r2SCAN meta-GGA gives Ta2Mo4C3N3 [Pmm2, no. 25] a net moment of 0.00 μB/formula unit.
r2SCAN meta-GGA predicts that FeCo2 [C2/m, no. 12] has a total spin moment per formula unit of 6.59 μB.